{"formula": "Cd₃BeS₄", "sg": "Pmn2₁", "xc": "r²SCAN", "volume of the conventional unit cell (Z = 2) [Å³]": 352.8}
{"formula": "BaPbI₂Cl₂", "sg": "P4̄m2", "xc": "HSE06+D3", "unit cell volume [Å³]": 220.1, "number of atoms in the cell": 6}
{"formula": "Ge₅Si", "sg": "I4̄m2", "xc": "GFN1-xTB (tight binding)", "unit cell volume (12 atoms) [Å³]": 287.2, "volume per atom [Å³]": 23.93}
{"formula": "KSrPt₂P₂", "sg": "P6̄m2", "xc": "r²SCAN", "volume of the unit cell [Å³]": 137.7, "number of atoms in the cell": 6}
{"formula": "wurtzite InSb", "xc": "PBEsol", "volume of the unit cell [Å³]": 138.6, "number of atoms in the cell": 4}
{"formula": "CrCoCuPb", "sg": "F4̄3m", "xc": "PBE", "remark": "doubtful", "conventional cell volume (Z = 4) [Å³]": 243.7, "volume per atom [Å³]": 15.23}
{"formula": "Li₄MgZr₃N₆", "sg": "Cm", "xc": "r²SCAN", "unit-cell volume (Z = 2) [Å³]": 306.3, "volume per atom [Å³]": 10.94}
{"formula": "ordered Hf₀.₅Zr₀.₅Se₁.₂₅Te₀.₇₅", "sg": "Pm", "xc": "rVV10", "conventional cell volume [Å³]": 338.2, "number of atoms in the cell": 12, "volume per atom [Å³]": 28.18}
{"formula": "Zn₃Te₂I₂", "sg": "P4̄m2", "xc": "r2SCAN+rVV10", "cell volume [Å³]": 221.5, "number of atoms in the cell": 7}
{"formula": "RbScGeBr₆", "sg": "P312", "xc": "PBEsol", "conventional cell volume [Å³]": 321.1, "number of formula units Z": 1}
{"formula": "PtTe", "sg": "R3̄m", "xc": "rev-vdW-DF2", "volume of the unit cell (hexagonal axes, Z = 6) [Å³]": 277.9}
{"formula": "LiBa₂IrO₆", "sg": "Fm3̄m", "xc": "r²SCAN", "unit cell volume (40 atoms) [Å³]": 530.0}